Calculated properties

Compound; Symmetry; Functional; Result
CeO₅Ti₂; P1̄, no. 2; r2SCAN+U; "minimum titanium–oxygen bond distance d_min 1.74 Å; minimum cerium–oxygen bond distance d_min 2.43 Å"
Ca2Zn3AlGe4; P-4m2; DFT (r2SCAN); "minimum zinc–germanium bond distance d_min 2.43 Å; minimum aluminum–germanium bond distance d_min 2.59 Å; minimum calcium–zinc bond distance d_min 3.26 Å"
CsO₄Pd₂Rb; Amm2, no. 38; DFT (r2SCAN); "minimum palladium–oxygen bond distance d_min 1.96 Å; minimum rubidium–oxygen bond distance d_min 2.91 Å; minimum cesium–oxygen bond distance d_min 2.93 Å"
Ba₄O₁₂Pu₃Y; Im3̄m, no. 229; DFT (r2SCAN); "minimum plutonium–oxygen bond distance d_min 2.13 Å; minimum yttrium–oxygen bond distance d_min 2.23 Å; minimum barium–oxygen bond distance d_min 3.09 Å"
WPd12; Im-3; DFT (r2SCAN); minimum tungsten–palladium bond distance d_min 2.64 Å
La3Ga4Ge4; P2/m; DFT (r2SCAN); "minimum gallium–germanium bond distance d_min 2.45 Å; nearest-neighbour Ga–Ga distance 2.52 Å; minimum lanthanum–gallium bond distance d_min 3.06 Å; minimum lanthanum–germanium bond distance d_min 3.13 Å"
CsH₂PdRb; R3m, no. 160; r2SCAN+rVV10; "minimum palladium–hydrogen bond distance d_min 1.66 Å; minimum rubidium–hydrogen bond distance d_min 2.84 Å; minimum cesium–hydrogen bond distance d_min 3.00 Å"
K₂O₃SW; C2/m, no. 12; DFT (r2SCAN); "minimum tungsten–oxygen bond distance d_min 1.76 Å; minimum tungsten–sulfur bond distance d_min 2.24 Å; minimum potassium–oxygen bond distance d_min 2.72 Å"